DFT results

Within r2SCAN meta-GGA, YRhZnSi [Pnma, orthorhombic] is found to have a total spin moment per formula unit of 0.00 μB.

CuZnS2O8 [C2/m, monoclinic] was studied in HSE06 hybrid DFT (remark: other calculations of this phase find no net moment), where its net magnetic moment equals 1.00 μB per formula unit.

Within r²SCAN+U, Tl2MnPdF6 [P4/mmm] is found to have a total magnetic moment per formula unit of 0.00 μB.

cubic PbTiO3 [Pm-3m, cubic] was studied in r2SCAN meta-GGA, where its total magnetic moment equals 0.00 μB/formula unit.

Within r2SCAN meta-GGA, Ca5Mg12Al12 [I-43m, cubic] is found to have a net magnetic moment of 0.00 μB/formula unit.

Lu(OH)3 [P1, triclinic] was studied in r²SCAN+D4, where its total magnetic moment equals 0.00 μB/formula unit.

Ga2GeI2 [P3m1, trigonal] was studied in r²SCAN+rVV10, where its total magnetic moment per formula unit equals 0.00 μB.

CaMg2GaN3 [Cm, monoclinic] was studied in r2SCAN meta-GGA, where its total magnetic moment equals 0.00 μB per formula unit.

Sr2NiF6 [P-3m1, trigonal] was studied in rev-vdW-DF2+SOC (remark: another spin order may be lower), where its magnetic moment per formula unit equals 2.00 μB.

Within HSE06+D3, Cd2SeS [P3m1] is found to have a magnetic moment per formula unit of 0.00 μB.

Within DFT (PBEsol), FeSb2O6 [P-31m, trigonal] (remark: other calculations of this phase find no net moment) is found to have a net magnetic moment of 4.07 μB/formula unit.

YbMgC3 [C2/m, monoclinic] was studied in r2SCAN meta-GGA, where its net moment per formula unit equals 0.00 μB.

Cu2VO5 [P-1, triclinic] was studied in r2SCAN meta-GGA, where its total moment μ_tot equals 2.0 μB per formula unit.

Within r2SCAN meta-GGA, Na2Zn3SnAs4 [Cm, monoclinic] is found to have a magnetic moment per formula unit of 0.00 μB.

CdBeS2 [I-42d, tetragonal] was studied in r²SCAN+rVV10, where its magnetic moment per formula unit equals 0.00 μB.

AlSb [F-43m] was studied in r2SCAN meta-GGA, where its magnetic moment equals 0.00 μB per formula unit.

Within HSE06 hybrid DFT, CoNiSi2 [P21/m] (remark: other calculations of this phase find no net moment) is found to have a net moment per formula unit of 0.60 μB.

Within PBEsol+U, PrCu2Ge2 [I4/mmm, tetragonal] (remark: other calculations of this phase find no net moment) is found to have a total magnetic moment per formula unit of 2.03 μB.

Zn2VO4 [Fd-3m] was studied in DFT-LDA (remark: another spin order may be lower), where its net moment m per formula unit equals 1.00 μ_B.

CaPdF6 [R-3, rhombohedral] was studied in r2SCAN meta-GGA, where its net magnetic moment equals 0.00 μB/formula unit.

BaCrSb2 [I4/mmm, tetragonal] was studied in WC, where its magnetic moment equals 0.00 μB per formula unit.

Mn6FeCo5 [Immm] was studied in DFT (PBEsol), where its net moment m per formula unit equals 22.87 μ_B.

Within r²SCAN+rVV10, CdTe [Pa-3] is found to have a magnetic moment of 0.00 μB/formula unit.

Within r2SCAN meta-GGA, V2Ni3Si [P63/mmc] is found to have a total spin moment per formula unit of 3.87 μB.